First-principles data

triclinic ordered Mg0.5Cd0.5Se0.5Te0.25S0.25 (P1, #1) was studied in r²SCAN+D4, where its V/N equals 27.8 Å3/atom.

Within r²SCAN, tetragonal LiCuInAlTe4 (I-4, #82) is found to have a V/N of 30.0 Å3/atom.